According to r²SCAN, orthorhombic FeMn3N [Cmmm] has an energy above hull of 83 meV/atom, a cohesive energy of 4.05 eV/atom, a states at Fermi level of 0.50 per eV per atom, an unenhanced Sommerfeld coefficient of 5.85 mJ/(mol K²) and a density of 6.45 g/cm³.